DFT results

* HgTe in F-43m, Sb as a dilute alloying solute: r2SCAN+rVV10 dissolution enthalpy under solute-saturated conditions 0.59 eV
* BAlN2 in Pca21, biaxially strained by -1.5% in the (001) plane: DFT (r2SCAN) hole conductivity effective mass (directional harmonic mean) 0.628 m_e, strain energy E_s 7.536 meV per atom, average of the two in-plane principal stresses (tension taken as positive) -10.15 GPa